Computed values

Within r²SCAN, orthorhombic Ca2Ga4Ni3 (space group Fmmm) is found to have a plasma energy ħω_p of 3.55 eV, a square root of the mean-square Fermi velocity of 3.98 ×10⁵ m/s, a ρ0λ product of 17.4 ×10⁻¹⁶ Ω m², a minimum plasma energy ħω_p of 2.96 eV, a highest plasma frequency ωp in any direction of 4.46 eV and a resistivity–mean free path product along the best axis of 12.9 ×10⁻¹⁶ Ω m².